Simulation summary

formula; space group; functional; result
rhombohedral NbMo₆; R3̄m; GGA-PBEsol; "volume of the conventional unit cell (hexagonal axes, Z = 3) 327.8 Å³; volume per atom 15.61 Å³"
hexagonal SnS₂; P6₃/mmc; r²SCAN+rVV10; unit cell volume (6 atoms) 154.9 Å³
full-Heusler Ni₂ZrSn; -; r²SCAN; unit cell volume (16 atoms) 245.8 Å³
NaCl-type GdN; -; r²SCAN; "unit cell volume 123.0 Å³; number of atoms in the cell 8"
Ca3TeC3; P-6m2; GGA-PBEsol; "cell volume V 139.3 Å³; number of atoms in the cell 7"
monoclinic PtPdAu₂; P2/m; EAM (force field); "unit cell volume (Z = 3) 189.8 Å³; volume per atom 15.82 Å³"
monoclinic Y₄N₂Br₃Cl₃; Cm; SevenNet-l3i5+D3(BJ) (machine-learned potential); "conventional cell volume 574.0 Å³; number of formula units Z 2"
monoclinic AgCl₄; C2/m; rev-vdW-DF2; "unit cell volume 554.0 Å³; number of formula units Z 4"
rhombohedral Pb₂ScOsO₆; R3; HSE; "unit cell volume (hexagonal axes, 30 atoms) 566.7 Å³; volume per atom 18.89 Å³"
monoclinic SrMgF₄; P2₁; r²SCAN+D3; "unit cell volume 938.9 Å³; number of atoms in the cell 72"
tetragonal TiHfCu₂Ge₄; P4mm; r²SCAN; "conventional cell volume 124.0 Å³; number of formula units Z 1; volume per atom 15.50 Å³"
L12 Pt₃In; Pm3̄m; r²SCAN; "unit cell volume 64.72 Å³; number of formula units Z 1"
cubic CoSnSi; F4̄3m; r²SCAN; volume of the unit cell (Z = 4) 190.8 Å³
rhombohedral La₄Zn₂Ga; R3̄m; GGA-PBEsol; "conventional cell volume (hexagonal axes) 574.5 Å³; number of formula units Z 3; volume per atom 27.36 Å³"
orthorhombic ZnGeP₂; Pna2₁; PET-OMat-S+D3(BJ) (machine-learned potential); "unit-cell volume (Z = 4) 316.1 Å³; volume per atom 19.76 Å³"
hexagonal Th₂(CN₂)N₂; P6₃/mmc; r²SCAN; "volume of the unit cell 229.6 Å³; number of formula units Z 2"